DFT results

Mo-Co compound MoCo5 (#65) | PBEsol+DMFT | Sommerfeld parameter γ 39.078 mJ/(mol K²)
CsCl-type TiCo | PBEsol+DMFT | Sommerfeld parameter γ 10.848 mJ/(mol K²)